Simulation summary

## zirconium pentatelluride (ZrTe$_5$) in Cm, monoclinic, conduction electrons
r2SCAN + spin-orbit coupling results
remark: The undoped crystal's own electrons and holes change the coefficient by 10 μV/K or more up to 10¹⁸ per cm³ at 300 K, up to 10¹⁹ at 600 K and up to 10²⁰ at 900 K, and the second set's often at heavier doping and lower temperature too. Those values, of which some even have their sign reversed, hang on the gap, and on giving electrons and holes the same relaxation time. r2SCAN usually makes a gap too narrow. HSE06 gives these bands a gap of 0.29 eV
maximum power factor divided by relaxation time at room temperature with a Seebeck coefficient magnitude of at least 100 μV/K: 11 ×10¹⁰ W/(m K² s)

## CsRbAuAs in P2$_1$/m, monoclinic
r2SCAN+rVV10 results
V/N: 33.7 Å³ per atom

## dinickel silicide (Ni$_2$Si) in Pnma, orthorhombic
r2SCAN meta-GGA results
G-modulus: 72 GPa
Young's modulus: 194 GPa
observed: Young's modulus = 160.88 GPa

## Sr$_5$Ca$_7$ in Pmm2, orthorhombic
r2SCAN meta-GGA results
bulk modulus B: 15 GPa

## PdPtAuBi in F-43m, cubic
r2SCAN meta-GGA results
CIELAB lightness L*: 80
color coordinate a*: 1
b* value: -1
metric chroma C*$_{ab}$: 1

## Sc$_2$RuIn in P4/mmm, tetragonal
r2SCAN meta-GGA results
imaginary dielectric function ε$_2$ (interband only) at 3 eV: 14
imaginary dielectric function ε$_2$ (interband only) at 5 eV: 9.0

## CeSnBr$_6$ in C2/m, monoclinic
r2SCAN+rVV10 results
hole effective density of states (Nv) at room temperature: 1e+20 cm^-3
energy separation between the two highest valence bands: 0.95 eV

## La$_2$Fe$_3$Co in R-3m, rhombohedral
r2SCAN meta-GGA results
d ln M/d ln V: 0.94
bulk modulus (K): 81.7 GPa

## Mg$_2$HgTe$_3$ in Cc, monoclinic
r2SCAN with independent particles and G0W0's gap, where absorption reaches 1 per μm results
photon energy at α = 1 × 10⁴ cm⁻¹: 2.54 eV

## CsFeSi$_2$O$_6$ in P1, triclinic
r2SCAN+U results
largest atomic magnetic moment: 3.84 μ_B
saturation magnetic polarisation J$_s$: 0.00 T
E(lowest non-FM order) − E(FM): -31.3 meV per magnetic atom

## BaGeTeO6 in P312, holes
HSE06 + spin-orbit coupling results
thermopower at room temperature for a doping level of 1e+18 cm⁻³: 774 μV/K
thermopower at room temperature for a doping level of 1e+19 cm⁻³: 575 μV/K
thermopower at room temperature for a doping level of 1e+20 cm⁻³: 378 μV/K
thermopower at room temperature for a doping level of 1e+21 cm⁻³: 186 μV/K

## Y$_2$OS$_2$ in P2$_1$/c, monoclinic, conduction electrons
HSE06 + spin-orbit coupling results
thermopower at room temperature for a doping level of 1e+18 cm⁻³: -688 μV/K
thermopower at room temperature for a doping level of 1e+19 cm⁻³: -490 μV/K
thermopower at room temperature for a doping level of 1e+20 cm⁻³: -295 μV/K
thermopower at room temperature for a doping level of 1e+21 cm⁻³: -121 μV/K

## Ga$_2$Al$_3$P$_4$As in Imm2, orthorhombic, at 4 GPa
GFN1-xTB (tight binding) results
softest optical mode frequency at q = 0 (negative if unstable): 61.89 cm^-1

## CaTl$_2$Te$_4$ in Cccm, orthorhombic, fixed CaIn$_2$Te$_4$ cell
LAK results
remark: doubtful: the gap is so narrow that the bands may be crossed or inverted
theoretical direct gap E$_g$,dir: 0.306 eV

## MgPd$_2$Al$_2$ in P-3m1, trigonal
r2SCAN meta-GGA results
mean imaginary dielectric constant ε₂ due to interband transitions at wavelengths of 800 to 2500 nm: 17

## dibismuth tetroxide (BiO$_2$) in C2/c, monoclinic
r2SCAN meta-GGA results
remark: without LO-TO splitting
highest phonon wavenumber at q = 0 (without LO–TO splitting): 656 cm^-1

## VNbCN in P4/nmm, tetragonal
DFT (PBEsol) results
E$_{form}$: -0.84 eV per atom

## ZrNiAg$_2$ in P2$_1$/m, monoclinic
r2SCAN meta-GGA results
magnetization M: 0.00 μ_B/atom

## RhPtCuSn in F-43m, cubic
r2SCAN meta-GGA results
imaginary dielectric function ε$_2$ (interband only) at 3 eV: 9.3
imaginary dielectric function ε$_2$ (interband only) at 5 eV: 6.8

## Zr$_2$MoO$_6$ in P-1, triclinic, (201)-oriented surface, outermost layer Zr$_2$MoO$_6$, subsurface Zr$_2$MoO$_6$
r2SCAN+U results
Mo magnetic moment (topmost sites, within atomic spheres): 0.49 μ_B

## CaRuZn in Imma, orthorhombic
r2SCAN meta-GGA results
modulus of the ruthenium nuclear quadrupole coupling e²Qq/h: 89.4 MHz
position of the highest-frequency peak in the ruthenium NQR spectrum: 26.4 MHz
electric field gradient (EFG) V$_{zz}$ at zinc nuclei: -9.05 ×10²¹ V/m²
electric field gradient asymmetry η at the zinc nucleus: 0.57
modulus of the zinc nuclear quadrupole coupling e²Qq/h: 26.7 MHz
position of the highest-frequency peak in the zinc NQR spectrum: 7.58 MHz

## Mg$_2$Au$_3$Bi in P4/mmm, tetragonal
r2SCAN meta-GGA results
number of electrons in occupied 5d states per Au atom: 9.8
centroid of the occupied Au 5d PDOS (E$_F$ = 0): -4.83 eV
number of electrons in occupied 6s states per Bi atom: 2.0
centroid of the occupied Bi 6s PDOS (E$_F$ = 0): -11.02 eV
number of electrons in occupied 6p states per Bi atom: 3.4
centroid of the occupied Bi 6p PDOS (E$_F$ = 0): -3.37 eV

## Te in P3121, +4.5% shear strain between [0001] and [1-100]
HSE06 hybrid DFT results
softest optical mode frequency at q = 0 (negative if unstable): 81.17 cm^-1

## Li2P2Se6 in C2/m
r2SCAN meta-GGA results
m$_e$*: 1.40 m_e